First-principles data

Compound, Space group, Theory, Result, experiment
La4RhH12, Im-3m, "a learned potential, harmonic, on a structure that the potential relaxed and DFT didn't", "ω_upper/ω_lower of the lowest phonon gap (MLIP, 1 if none) 2.72; zero-point energy from a machine-learned potential 119.8 meV atom⁻¹; MLIP vibrational entropy S_vib at 298 K 248 J/(mol K)", -
Pd4TeSe3I8, Cm, PBEsol+DMFT, Sommerfeld constant 3.10 mJ/(mol K²), -
La2Pd4As3Te, P-4m2, r2SCAN meta-GGA, E_hull 124 meV atom⁻¹; cohesive energy 4.45 eV atom⁻¹; electronic DOS g(EF) 0.48 per eV per atom; band value of the electronic specific heat coefficient 11.4 mJ/(mol K²); ρ_calc 8.44 g/cm^3; formation enthalpy with spin-orbit coupling -0.935 eV atom⁻¹, -
Y-Pd-Ag-Al compound Y4PdAg2Al, R-3m, r2SCAN meta-GGA, E_hull 12 meV atom⁻¹; cohesive energy 4.24 eV atom⁻¹; electronic DOS g(EF) 0.65 per eV per atom; band value of the electronic specific heat coefficient 12.16 mJ/(mol K²); ρ_calc 6.30 g/cm^3, -
NiGaF5 (nickel gallium fluoride), C2221, "PET-OMat, harmonic, on a structure that the potential relaxed and DFT didn't", "ω_upper/ω_lower of the lowest phonon gap (MLIP, 1 if none) 1; zero-point energy from a machine-learned potential 53.0 meV atom⁻¹; MLIP vibrational entropy S_vib at 298 K 156.8 J/(mol K)", -
Ba-Ir-Pd-Au compound Ba6IrPd2Au, R3, r2SCAN meta-GGA, E_hull 57 meV atom⁻¹; cohesive energy 3.53 eV atom⁻¹; electronic DOS g(EF) 0.57 per eV per atom; band value of the electronic specific heat coefficient 13.4 mJ/(mol K²); ρ_calc 5.91 g/cm^3; formation enthalpy with spin-orbit coupling -0.416 eV atom⁻¹, -
Fe-Ir-Pd compound Fe3IrPd12, P4/mmm, r2SCAN meta-GGA, E_hull 70 meV atom⁻¹; cohesive energy 4.46 eV atom⁻¹; electronic DOS g(EF) 0.69 per eV per atom; band value of the electronic specific heat coefficient 25.9 mJ/(mol K²); ρ_calc 11.71 g/cm^3; formation enthalpy with spin-orbit coupling -0.074 eV atom⁻¹, -
Ta2Si (tantalum silicide), Pnma, r2SCAN meta-GGA, E_hull 29 meV atom⁻¹; cohesive energy 7.44 eV atom⁻¹; electronic DOS g(EF) 0.31 per eV per atom; band value of the electronic specific heat coefficient 2.19 mJ/(mol K²); ρ_calc 13.3 g/cm^3; formation enthalpy with spin-orbit coupling -0.594 eV atom⁻¹, "Ta2Si (tetragonal, I4/mcm): density 13.54 g/cm³ (X-ray density), formation enthalpy -125.6 kJ/mol"
Rb2PdF6 (rubidium palladium fluoride), P63mc, r2SCAN meta-GGA, S_vib(50 K) 42.3 J/(mol K); S_vib(100 K) 106.2 J/(mol K); S_vib(200 K) 206.1 J/(mol K); S_vib(298 K) 278.1 J/(mol K); S_vib(600 K) 422.1 J/(mol K); S_vib(1000 K) 532.8 J/(mol K), -
Cs2Li2SiO4, P-1, "r2SCAN, quasi-harmonic to first order, at constant pressure, with the electrons' part, if any", Cp(300 K) from r2SCAN 172.8 J/(mol K), -
Hf3CuGa3, C2/m, r2SCAN meta-GGA, E_hull 22 meV atom⁻¹; cohesive energy 5.02 eV atom⁻¹; electronic DOS g(EF) 0.62 per eV per atom; band value of the electronic specific heat coefficient 10.29 mJ/(mol K²); ρ_calc 11.03 g/cm^3; formation enthalpy with spin-orbit coupling -0.523 eV atom⁻¹, -
Hf-In-Bi compound Hf12In3Bi, P4/mmm, r2SCAN meta-GGA, E_hull 30 meV atom⁻¹; cohesive energy 5.51 eV atom⁻¹; electronic DOS g(EF) 0.62 per eV per atom; band value of the electronic specific heat coefficient 23.5 mJ/(mol K²); ρ_calc 12.88 g/cm^3; formation enthalpy with spin-orbit coupling -0.140 eV atom⁻¹, -